Simulation summary

Calculations on Nb₃TeI₇ (P6₃mc, hexagonal) with r2SCAN+rVV10 yield a cell volume (Z = 2) of 709.1 Å³.

With MACE-MPA-0 (machine-learned potential), we obtain for PbGe9 (I-4m2) a cell volume (20 atoms) of 499.4 Å³ and a volume per atom of 24.97 Å³.

Calculations on AuCu3-type ScIn₃ with PBEsol yield a cell volume (4 atoms) of 88.87 Å³.

Calculations on Bi₄Te₃ (R3̄m, rhombohedral) with PET-OMat-S+D3(BJ) (machine-learned potential) yield a cell volume (hexagonal axes) of 1425 Å³ and a number of formula units Z of 6.